DFT results

At the DFT-PBEsol level, orthorhombic NiYGeSi (Cmcm, No. 63) shows a unit cell volume (16 atoms) of 263.4 Å³. According to DFT-r2SCAN, hexagonal Sc₃RuGa₂Zn₃ intermetallic (P6̄2m, No. 189) has a unit cell volume (Z = 1) of 155.5 Å³. At the rev-vdW-DF2 level, Hg3O2 (P-1) shows a unit cell volume of 93.10 Å³ and a number of formula units Z of 1. According to DFT-r2SCAN, monoclinic yttrium tantalum nitride (Y₅TaN₆) (C2/c, No. 15) has a unit cell volume (Z = 4) of 654.7 Å³. According to PBEsol+D3(BJ), rhombohedral GaInAsBi (R3m, No. 160) has a unit cell volume (hexagonal axes) of 345.7 Å³ and a number of formula units Z of 3. At the r2SCAN+rVV10 level, Ac3SbS3 (R3c) shows a unit cell volume (hexagonal axes) of 1205 Å³, a number of formula units Z of 6 and a volume per atom of 28.69 Å³. According to DFT-r2SCAN, L10 ZnPd (P4/mmm, No. 123) has a unit cell volume of 27.85 Å³ and a number of atoms in the cell of 2. At the DFT-r2SCAN level, hexagonal SrPdGa intermetallic (P6̄m2, No. 187) shows a unit cell volume (3 atoms) of 73.92 Å³.